When KPr(SO4)2 (P-1) (temperature: 600 K) is calculated with DFT-r2SCAN, the median mean free path of heat-carrying phonons is 3.7 nm, the median group velocity of heat-carrying phonons is 2.4 km/s and the median relaxation time τ of the heat carriers is 1.4 ps.
When Zr5Bi3N (P6_3/mcm) is calculated with DFT-r2SCAN, the stiffness coefficient c11 is 169 GPa, the stiffness coefficient c12 is 87.3 GPa, the stiffness coefficient c13 is 70.8 GPa, the stiffness coefficient c33 is 186 GPa and the stiffness coefficient c44 is 51.4 GPa.
We ran r²SCAN+SOC on Y4N2SeS2 (C2/m) and found that its S_undoped(900 K) is 144 uV/K.
When Hf3CoIn (P2_1/m) is calculated with DFT-r2SCAN, the plasma energy ħω_p is 2.93 eV, the rms band velocity at the Fermi level is 3.05 ×10⁵ m/s, the ρλ is 19.0 ×10⁻¹⁶ Ω m², the plasma frequency along the direction where it is lowest is 1.72 eV, the ω_p,max is 4.01 eV and the ρλ product along the best axis is 10.6 ×10⁻¹⁶ Ω m².
When Li4TaO4 (I4/m) is calculated with DFT-r2SCAN, the shortest Li–O distance is 1.92 Å and the shortest Ta–O distance is 1.94 Å.
We ran DFT-PBEsol on FeCo2Ga3 (P4/mmm) (+2% biaxial strain in the (001) plane) and found that its volume per atom is 11.7 Å^3/atom.
We ran r²SCAN+rVV10 on GaOF (Pmmn) and found that its formation energy per atom is -2.44 eV/atom.
We ran r²SCAN+SOC on Ga2Al4O8(O2) (Pnnm) and found that its r2SCAN band gap with spin-orbit coupling is 4.29 eV.
When Hg2CdTe3 (Cc) is calculated with r²SCAN+rVV10, the mass per unit volume is 7.15 g/cm3, the signed distance to the hull of all other phases (positive above) is 4 meV per atom and the cohesive energy per atom is 2.00 eV/atom.
When Ba2Pd6GeB (R-3m) is calculated with DFT-r2SCAN, the shortest Pd–B distance is 2.14 Å, the shortest Pd–Ge distance is 2.59 Å and the shortest Ba–Pd distance is 3.19 Å.
We ran TM on TiPt4Al (Cmmm) (using the TiCu4Al cell parameters) and found that its density of states within about 0.2 eV of the Fermi energy is 0.573 states/eV per atom.
We ran r²SCAN+U on Cs3Zn2CoF9 (R-3m) and found that its magnetisation μ_0M is 0.14 T.